Calculated properties

r²SCAN gives Ba7MnRu16O48 (space group P31m) (remark: the magnetic order is undecided) a magnetic moment of 5.00 μB/formula unit.
r2SCAN+rVV10 predicts that Na2IrBr6 (space group P-31m) has a magnetic moment of 1.00 μB/formula unit.
r²SCAN gives Li6MgCl8 (space group P-42m) a magnetic moment of 0.00 μB/formula unit.
r²SCAN predicts that Na2CuAlP2 (space group Ibam) has a magnetic moment of 0.00 μB/formula unit.
vdW-DF2 predicts that TiVO4 (space group Pmma) has a magnetic moment of 0.98 μB/formula unit.
LDA gives Zr3Co3Zn2Hg (space group Amm2) a magnetic moment of 0.00 μB/formula unit.
PBEsol predicts that Co2CrGaO6 (space group R3) (remark: doubtful: a reported test of magnetic order or of stability may not show what is said of it; another spin order may be lower) has a magnetic moment of 3.0 μB/formula unit.
r2SCAN+rVV10 gives Bi2O3 (space group P21/m) a magnetic moment of 0.00 μB/formula unit.
r²SCAN gives Pb2ZnF6 (space group Cmce) a magnetic moment of 0.00 μB/formula unit.
PBE predicts that LaMn2Rh (space group Ama2) has a magnetic moment of 0.00 μB/formula unit.
r2SCAN+rVV10 gives Sr3Al2As4 (space group C2/c) a magnetic moment of 0.00 μB/formula unit.
r2SCAN+rVV10 predicts that pyrite PtP2 has a magnetic moment of 0.00 μB/formula unit.
r²SCAN gives Na2W3O10 (space group I4/mmm) a magnetic moment of 0.00 μB/formula unit.
r²SCAN gives LiRh2Ga (space group Fm-3m) a magnetic moment of 0.00 μB/formula unit.
PBEsol predicts that Fe5Co3Pt2 (space group P4/mmm) (remark: another spin order may be lower) has a magnetic moment of 19.90 μB/formula unit.
r2SCAN+rVV10 gives Cs2SiAs2 (space group Ibam) a magnetic moment of 0.00 μB/formula unit.
r²SCAN predicts that Re3OsAl4Si4 (space group P4mm) has a magnetic moment of 0.00 μB/formula unit.
r²SCAN predicts that Li5Ni4GaTi2O12 (space group C2) has a magnetic moment of 4.00 μB/formula unit.
PBE+D3(BJ) gives VMoS2Te2 (space group P-6m2) (remark: another spin order may be lower) a magnetic moment of 0.50 μB/formula unit.
r2SCAN+rVV10 gives K2CaBr4 (space group Pbam) a magnetic moment of 0.00 μB/formula unit.
r²SCAN gives MnCoPtPd (space group Pmmm) (remark: another spin order may be lower) a magnetic moment of 6.60 μB/formula unit.
RPBE gives L10 NiFe a magnetic moment of 3.36 μB/formula unit.
r2SCAN+rVV10 predicts that CdAlSbTe (space group R3m) has a magnetic moment of 0.00 μB/formula unit.
PBEsol predicts that RbK4BH4 (space group I-4m2) has a magnetic moment of 0.00 μB/formula unit.
r²SCAN gives Dy4PbSb3 (space group Pm-3m) (remark: 4f moments left out) a magnetic moment of 0.00 μB/formula unit.
PBEsol gives pyrochlore Y2Mo2O7 a magnetic moment of 4.00 μB/formula unit.
PBEsol gives Ge4MoO11 (space group P-1) a magnetic moment of 0.00 μB/formula unit.
r2SCAN+D4 predicts that Y2CF2 (space group P-3m1) has a magnetic moment of 0.00 μB/formula unit.
r²SCAN predicts that Hf2AlN MAX phase has a magnetic moment of 0.00 μB/formula unit.
r2SCAN+U predicts that CaMg30TiO32 (space group P4/mmm) has a magnetic moment of 2.00 μB/formula unit.
r2SCAN+rVV10 gives ZnSnO2 (space group P42/m) a magnetic moment of 0.00 μB/formula unit.
PBEsol predicts that half-Heusler MgCuSn has a magnetic moment of 0.00 μB/formula unit.